DFT results

ScIn$_{2}$Sn (P4/mmm)
functional: r2SCAN
imaginary part of the dielectric constant due to interband transitions at 0.5 eV: 98
imaginary part of the dielectric constant due to interband transitions at 0.75 eV: 65
imaginary part of the dielectric constant due to interband transitions at 1 eV: 47
imaginary part of the dielectric constant due to interband transitions at 1.25 eV: 34
imaginary part of the dielectric constant due to interband transitions at 1.5 eV: 31
imaginary part of the dielectric constant due to interband transitions at 2 eV: 26

LaGaSe$_{2}$ (P2$_{1}$/m)
functional: r2SCAN+rVV10 shifted to the HSE06 gap
theoretical onset–gap separation (E$_{onset}$ − E$_{gap}$): 1.15 eV
absorption threshold for vertical transitions at α = 10 μm⁻¹: 1.72 eV
coefficient of direct absorption for 589 nm light: 18 per μm
ideal solar cell efficiency η (thickness L = 0.5 μm, direct absorption): 3.4 %

CaPtIn (Pnma)
functional: r2SCAN
upper limit of the phonon spectrum: 203 cm⁻¹
mean vibrational frequency: 121 cm⁻¹
first-moment Debye temperature: 232 K
largest phonon DOS gap: 0 cm⁻¹
ZPE: 22.5 meV per atom
mass-specific isochoric heat capacity at 298 K: 0.207 J g⁻¹ K⁻¹

P4/mmm TiAl(101) on Pnma SnSe(100)
functional: r2SCAN+rVV10
remark: this method failed a lab check: work of separation
work of separation (WoS): 1.77 J m-2

LaPdAl2 (Cmcm)
functional: r2SCAN
free-carrier plasma frequency: 3.92 eV
r.m.s. Fermi speed: 4.12 ×10⁵ m/s
figure of merit ρ$_{0λ}$: 14.0 ×10⁻¹⁶ Ω m²
minimum plasma frequency: 2.70 eV
largest intraband plasma frequency: 4.65 eV
product of resistivity and electron mean free path along the most favourable axis: 10.2 ×10⁻¹⁶ Ω m²

wurtz-stannite Cu$_{2}$CdSnS$_{4}$
functional: r2SCAN
dE_g/dP: 38.8 meV/GPa
theoretical volume deformation potential of the band gap a$_{V}$: -2.75 eV
theoretical V(∂E$_{g}$^dir/∂V): -2.75 eV
inverse volume compressibility: 70.8 GPa

BaReO$_{4}$ (I4$_{1}$/a)
functional: r2SCAN
mean combined spin moment of each Re atom and the polarization it induces: 1 μ_B

Y$_{2}$MnBBi (C2)
functional: r2SCAN+rVV10
heat of formation: -0.63 eV atom⁻¹